DFT results

Calculations on F8Na3Pu2 in Cmmm, no. 65 with r²SCAN+U yield a ΔEf of -3.46 eV atom⁻¹.
Calculations on Rh2VSn in I4/mmm with revPBE+D3 yield a ΔEf of -0.46 eV atom⁻¹.
Calculations on Nb5P4 in I4/m, no. 87 with r2SCAN meta-GGA yield a ΔEf of -0.87 eV atom⁻¹.
Calculations on Ag7Pt3 in C2/m, no. 12 with r2SCAN meta-GGA yield a ΔEf of -0.01 eV atom⁻¹.
Calculations on AsMn2 in Pnma, no. 62 with r2SCAN meta-GGA yield a ΔEf of -0.33 eV atom⁻¹.
Calculations on AlLiSe2 in I-42d, no. 122 with r2SCAN meta-GGA yield a ΔEf of -1.27 eV atom⁻¹.
With r2SCAN meta-GGA, we obtain for Ir2Ni3Rh4 in C2/m, no. 12 a ΔEf of 0.02 eV atom⁻¹.
With mBEEF, we obtain for Ge5S3Se3 in Cm, no. 8 (remark: doubtful: it includes the strain energy of another functional's geometry) a ΔEf of -0.08 eV atom⁻¹.
With r2SCAN meta-GGA, we obtain for NaO4RbSb2 in C2, no. 5 a ΔEf of -1.60 eV atom⁻¹.
With r2SCAN meta-GGA, we obtain for Ti2MnIr in Fm-3m a ΔEf of -0.68 eV atom⁻¹.
With r2SCAN meta-GGA, we obtain for AuMn2Se4 in Fd-3m, no. 227 a ΔEf of -0.55 eV atom⁻¹.
With DFT (PBEsol), we obtain for GeO2S2Sr2 in C2/m, no. 12 a ΔEf of -1.94 eV atom⁻¹.
Calculations on B2O6Pb2Sr in P-3, no. 147 with r²SCAN+rVV10 yield a ΔEf of -2.32 eV atom⁻¹.
With DFT (PBEsol), we obtain for CeNiSb2 in P4/nmm, no. 129 a ΔEf of -0.73 eV atom⁻¹.
Calculations on Ba2AuAs in Fm-3m with r²SCAN+rVV10 yield a ΔEf of -1.14 eV atom⁻¹.
Calculations on GeNi2Sc2Te in I-42d, no. 122 with r2SCAN meta-GGA yield a ΔEf of -0.90 eV atom⁻¹.